First-principles data

According to r2SCAN, TaWPd<sub>6</sub> (Cmmm) has a cell volume (Z = 2) of 239.5 Å³.